[DFT-r2SCAN] Al2Co9Y in P4/mbm, no. 127: unit cell volume = 304.1 Å³, number of atoms in the cell = 24